First-principles data

With r²SCAN+rVV10, we obtain for PtS6SnTi (space group P3m1) ((0001)-plane biaxial strain: -0.8%) a strain normal to the (0001) plane of 0.735 %.

With r²SCAN, we obtain for GeSn9 (space group R3m) (-1.5% biaxial strain in the (0001) plane) a strain normal to the (0001) plane of 0.786 %.

Calculations on Bi3SbSeTe5 (space group R3m) (+2% biaxial strain in the (0001) plane) with HSE06+D3 yield a strain normal to the (0001) plane of -2.241 %.

With r²SCAN+D3(BJ), we obtain for Hf2Sn3Te10 (space group P-3m1) ((0001)-plane biaxial strain: +1%) a strain normal to the (0001) plane of -1.189 %.